DFT results

r²SCAN run on LiBeSb (P6_3mc), at 300 K finished: phonon frequency at which cumulative κ_lat reaches 50% of the total = 80 cm⁻¹, phonon frequency at which cumulative κ_lat reaches 90% of the total = 109 cm⁻¹